DFT results

Task: estimate the DFT-r2SCAN result for tetragonal Cl2 O1 Rb4 [I4/mmm].
Answer: density 2.96 g/cm^3, signed distance to the hull of all other phases (positive above) 39 meV atom⁻¹ and E_coh 2.90 eV per atom

Task: estimate the r²SCAN+rVV10 result for tetragonal Al1 Cr1 S4 Y1 [I-4].
Answer: density 3.39 g/cm^3 and E_coh 4.95 eV per atom